Simulation summary

GeSn3O8 (Pmmm, no. 47) by HSE06 -> calculated direct gap E_g,dir 2.720 eV
Li4CaBi2 (R-3m, no. 166) by r2SCAN -> energy above the hull (EAH) 9 meV atom⁻¹, atomization energy per atom 2.62 eV atom⁻¹, crystal density 4.97 g/cc, SOC-corrected formation energy -0.742 eV atom⁻¹
NdZnAsO (P4/nmm), holes by HSE06 -> thermopower at 300 K for a doping level of 1e+18 cm⁻³ 575 μV/K, thermopower at 300 K for a doping level of 1e+19 cm⁻³ 378 μV/K, thermopower at 300 K for a doping level of 1e+20 cm⁻³ 189 μV/K, thermopower at 300 K for a doping level of 1e+21 cm⁻³ 47 μV/K
LiLu2TaO6 (P21/c) by r2SCAN -> ⟨d⟩ from the Lu site to its 8 NNs 2.424 angstrom
HgWO3F2 (P2_1/m, no. 11) by r2SCAN -> nearest-neighbour W–O distance 1.78 angstrom, nearest-neighbour W–F distance 2.00 angstrom, nearest-neighbour Hg–O distance 2.02 angstrom
Ca2GeSe4 (Ama2), on the lattice of Sr2GeSe4 by r2SCAN (remark: without LO-TO splitting) -> maximum zone-center phonon frequency (no LO-TO splitting) 284 1/cm
ScNi2P2 (P-3m1, no. 164), Ta at the Sc position, on 1 of 6 sublattice sites by PBEsol+DMFT -> maximum long-time d-shell magnetic moment in the paramagnetic phase 0.089 Bohr magnetons, highest instantaneous on-site magnetic moment of the d electrons 1.021 Bohr magnetons
YAu2ZnAl2 (P-3m1) by r2SCAN -> ρλ figure of merit along the worst transport axis 15.2 ×10⁻¹⁶ Ω m²
LiTl3Mn2Br9 (P-3m1) by r2SCAN+U+rVV10 -> J_s 0.25 T, degree of spin polarisation at the Fermi energy 100 %
GaAl5P5As (Cm, no. 8), under biaxial strain of -2% in the (001) plane by r2SCAN (remark: without LO-TO splitting) -> maximum zone-center phonon frequency (no LO-TO splitting) 460 1/cm
In0.375Al0.625P/AlAs0.625P0.375 heterostructure on a (001) GaAs substrate by HSE06+SOC -> conduction band step from In0.375Al0.625P to AlAs0.625P0.375 -0.081 eV, valence band step from AlAs0.625P0.375 to In0.375Al0.625P -0.126 eV, calculated bandgap of In0.375Al0.625P 2.141 eV, calculated bandgap of AlAs0.625P0.375 1.935 eV
Pt3CuAl2 (P3m1, no. 156) by rMS-RPBEl -> cell volume per atom 14.6 Å³/atom
Sb3Te2S2 (C2/m) by r2SCAN+rVV10 -> crystal density 5.52 g/cc
Mg2Cr3VS8 (R-3m) by r2SCAN (remark: without LO-TO splitting) -> maximum zone-center phonon frequency (no LO-TO splitting) 383 1/cm
Ca6Si2ON (Fm-3m, no. 225) by r2SCAN -> 11 component of the elastic stiffness tensor in Voigt notation 113 GPa, 12 component of the elastic stiffness tensor in Voigt notation 40.0 GPa, 44 component of the elastic stiffness tensor in Voigt notation 51.3 GPa
Dy3AgGeS7 (P6_3, no. 173), Fe at the Dy position by r2SCAN with HSE06 band edges (remark: 4f levels left out) -> charge-state transition level (-/2-) referenced to the VBM 2.37 eV, charge-state transition level (-/2-) under the CBM 0.56 eV
K2RbTlI4 (P2/m) by PBEsol -> cell volume per atom 43.8 Å³/atom
Hf3GeO8 (P-43m), holes by r2SCAN+SOC (remark: The holes are so heavy that they may hop rather than move in bands, which the calculation assumes) -> thermopower at 900 K for a doping level of 1e+18 cm⁻³ 911 μV/K, thermopower at 900 K for a doping level of 1e+19 cm⁻³ 713 μV/K, thermopower at 900 K for a doping level of 1e+20 cm⁻³ 514 μV/K, thermopower at 900 K for a doping level of 1e+21 cm⁻³ 314 μV/K
Sr3Au11 (Immm, no. 71) by r2SCAN -> free-carrier plasma frequency 3.99 eV, v_F,rms 7.43 ×10⁵ m/s, ρλ 24.9 ×10⁻¹⁶ Ω m², ω_p,min 3.41 eV, Drude plasma energy (maximum over directions) 4.90 eV, ρλ product along the best axis 17.1 ×10⁻¹⁶ Ω m²
TaNbS4 (Pm, no. 6) by r2SCAN+rVV10 -> m_h* (DOS) 4.2 m_0, valence band effective density of states N_v at 300 K 2.2e+20 per cm³, energy separation to the next valence band of the same spin 0.23 eV
RbInO2(10-17) slab (R-3m, no. 166) by r2SCAN -> specific surface energy 0.57 J m-2
F-43m ZnSe(110) on F-43m ZnS(110) by r2SCAN+rVV10 (remark: this method missed its lab check) -> conduction band step from ZnS to ZnSe -0.33 eV
LaRh2B2C (I4/mmm, no. 139) by r2SCAN -> one-dimensional rms displacement of La atoms at 298 K 0.077 angstrom, one-dimensional rms displacement of Rh atoms at 298 K 0.066 angstrom, one-dimensional rms displacement of B atoms at 298 K 0.080 angstrom, one-dimensional rms displacement of C atoms at 298 K 0.078 angstrom
Sr2PtRh3 (R-3m) by MACE-MPA-0 (machine-learned potential) -> ΔH_f -0.45 eV atom⁻¹